First-principles data

When Sn3SbF9 (Pbcm) is calculated with r2SCAN, the hole eff. mass (c direction) is 0.92 m0, the effective mass of holes in the a direction is 2.3 m0 and the b-axis hole effective mass is 3.2 m0.
When Na2LiSc3Se6 (C2/m) is calculated with r2SCAN, the b-axis hole effective mass is 0.41 m0, the effective mass of holes in the a direction is 0.42 m0 and the out-of-plane hole effective mass (⊥ ab) is 4.1 m0.
We ran r2SCAN+U on CsNiO₂ (#12) and found that its hole eff. mass (c direction) is 1.6 m0 and its b-axis hole effective mass is 9.4 m0.
When SrMoO₄ (#14) is calculated with r2SCAN, the hole effective mass at 15° from the a* axis is 7.0 m0, the b-axis hole effective mass is 9.9 m0 and the hole effective mass at 15° from the c axis is 21 m0.
When AcCuZr2N4 (Cmcm) is calculated with r2SCAN, the hole eff. mass (c direction) is 0.59 m0, the effective mass of holes in the a direction is 0.69 m0 and the b-axis hole effective mass is 1.8 m0.
We ran r2SCAN+U+rVV10 on Tl₅CoCl₈ (#119) and found that its mh* (ab plane) is 3.5 m0 and its hole eff. mass (c direction) is 3.1 m0.
When RaCr(PO₄)₂ (#12) is calculated with r2SCAN+U, the b-axis hole effective mass is 2.1 m0, the hole eff. mass (c direction) is 2.6 m0 and the hole effective mass perpendicular to the bc plane is 29 m0.
We ran r2SCAN+rVV10 on CsKGeSe₃ (#12) and found that its b-axis hole effective mass is 1.1 m0, its effective hole mass along a direction tilted 11° from the normal to the a–b plane is 3.5 m0 and its mh* (11° from a) is 12 m0.
We ran r2SCAN+rVV10 on CsSrLaBr₆ (#163) and found that its mh* (ab plane) is 10 m0 and its hole eff. mass (c direction) is 3.2 m0.
When Cs₂RaP₂O₆ (#166) is calculated with r2SCAN, the mh* (ab plane) is 2.0 m0 and the hole eff. mass (c direction) is 1.3 m0.
We ran r2SCAN on CsRh2F7 (C2/c) and found that its hole effective mass at 5° from the a* axis is 5.4 m0 and its hole effective mass at 5° from the c axis is 43 m0.
We ran r2SCAN on AcGaIrO₆ (#149) and found that its mh* (ab plane) is 4.0 m0 and its hole eff. mass (c direction) is 8.0 m0.
When NaAg2YCl6 (R3) is calculated with r2SCAN+rVV10, the mh* (ab plane) is 2.9 m0 and the hole eff. mass (c direction) is 1.8 m0.
When NaNpSeS (#160) is calculated with r2SCAN+rVV10, the mh* (ab plane) is 0.46 m0 and the hole eff. mass (c direction) is 8.3 m0.
We ran r2SCAN+rVV10 on Ca₄As₃ (#55) and found that its effective mass of holes in the a direction is 0.40 m0, its hole eff. mass (c direction) is 1.5 m0 and its b-axis hole effective mass is 1.6 m0.
We ran r2SCAN+rVV10 on Rb₃Mg₂CdCl₉ (#164) and found that its mh* (ab plane) is 1.9 m0 and its hole eff. mass (c direction) is 2.0 m0.